Simulation summary

crystal; space group; theory; formation energy per atom [eV atom⁻¹]
AgPdF4; C2/m, monoclinic; r2SCAN meta-GGA; -1.4
Ta3WSe2S6; Imm2; r2SCAN+rVV10; -1.1
LuNi2Ge2; I4/mmm, tetragonal; r2SCAN meta-GGA; -0.7
Cs2InCl5; P4/mmm, tetragonal; HSE06 hybrid DFT; -1.8